Formula, Space group, System, Theory, Result
CsNaBe2Cl6, P1, -, DD-r2SCANH with spin-orbit coupling, E_g^dir − E_g (DD-r2SCANH) 0.00 eV
Ca2PI, R-3m, "+2.4% uniaxial strain along [11-20], other dimensions held", PBE, static relative permittivity 13.9
perovskite sodium magnesium hydride, -, Ca_{Na} center, the study of a defect in HSE06 (on r2SCAN's structures), "HSE06 donor level below the CBM 0.47 eV; acceptor transition level of the defect above the valence band maximum (HSE06) 4.07 eV; min(E_T − E_V, E_C − E_T) for the deepest defect level in HSE06 0.47 eV"
orthorhombic Na₄La₂C₅O₁₅, "Cmc2₁, orthorhombic", -, HSE06, computed smallest valence-to-conduction band separation at the same k-point 6.67 eV; ρ 3.59 g/cc; energy relative to the most stable decomposition products -5 meV per atom